r2SCAN meta-GGA predicts that monoclinic AgRhS2 (P21/m) has an electron effective mass perpendicular to the ab plane of 0.28 mₑ, a m_e*[010] of 0.33 mₑ and an effective mass of electrons along the crystallographic a axis of 0.37 mₑ.

HSE06 hybrid DFT predicts that TiW2N3 (R32) has a calculated E_gap of 0.0 eV.

r2SCAN meta-GGA gives tetragonal Hf2AlBi3 (P-4m2) a Hf 5d partial density of states at the Fermi level per eV per Hf atom of 0.60, an Al 3p partial density of states at the Fermi level per eV per Al atom of 0.27, a Bi 6s partial density of states at the Fermi level per eV per Bi atom of 0.020 and a Bi 6p partial density of states at the Fermi level per eV per Bi atom of 0.22.

r2SCAN meta-GGA gives tetragonal Ta2Co2GaSb (I-42d) (at T = 600 K) an a-axis lattice thermal conductivity of 8.0 W/m·K, a κ_ph ∥ b of 8.0 W/m·K and a c-axis phonon thermal conductivity k_ph of 7.1 W/m·K.

r²SCAN+U predicts that Co2GeO3 (P-1) has an average volume per atom of 12 A^3/atom.

r2SCAN meta-GGA predicts that hexagonal YCo3GeB (P6/mmm) has a volume scaling exponent of the magnetic moment of 7.37 and a bulk modulus −V(∂P/∂V) of 182 GPa.

r²SCAN+rVV10 shifted to the HSE06 gap predicts that triclinic C26H28Cl2CuN4O8 (P-1) has a lowest photon energy with direct absorption coefficient α_dir ≥ 1 μm⁻¹ of 4.02 eV, a calculated onset energy in excess of the band gap E_g of 0.51 eV, a lowest photon energy with direct absorption coefficient α_dir ≥ 10 μm⁻¹ of 4.78 eV, an α_direct at λ = 589 nm of 0.00 per μm and a limiting efficiency of a 0.5-micrometre-thick solar cell based on the direct absorption spectrum of 0.1 %.

HSE06 hybrid DFT predicts that monoclinic Rb2AuCuTe2 (C2/m) has a softest optical mode frequency at q = 0 (negative if unstable) of 15.30 1/cm.

PBEsol+DMFT predicts that rhombohedral ZrMnZn3Hg (R3m) (uniaxial [0001] strain of +2.4%, laterally clamped) has a highest long-lived on-site d-electron moment in the paramagnetic (PM) phase of 2.477 Bohr magnetons and a max. d-shell μ_inst of 3.007 Bohr magnetons.

r²SCAN+U gives orthorhombic Fe4O5 (130) (Cmcm) (top layer half a layer of FeO, then FeO, O, Fe, O, FeO and FeO, from the bulk band edges) an E_vac − E_CBM of 3.5 eV.

r2SCAN meta-GGA gives WB4 (P63/mmc) a magnetic moment of 0.0 μ_B/atom.

r2SCAN meta-GGA predicts that La2InGaO6 (P21/c) (at 600 K) has a lattice contribution to the thermal conductivity along a within one grain of size 100 nm of 2.1 W/m·K, a phonon thermal conductivity in the b direction inside one 100 nm grain of 1.9 W/m·K and a lattice contribution to the thermal conductivity along c within one grain of size 100 nm of 2.1 W/m·K.